{"compound": "monoclinic PtGeSe3", "space_group": "C2/m", "method": "r2SCAN + SOC", "remark": "The undoped crystal's own electrons and holes change the coefficient by 10 μV/K or more up to 10¹⁸ per cm³ at 900 K, and the second set's often at heavier doping and lower temperature too. Those values hang on the gap, and on giving electrons and holes the same relaxation time. r2SCAN usually makes a gap too narrow. HSE06 gives these bands a gap of 1.34 eV", "undoped electrical conductivity over relaxation time at 600 K [×10¹⁸ per Ω m s]": 0.0014, "undoped electrical conductivity over relaxation time at 900 K [×10¹⁸ per Ω m s]": 0.034}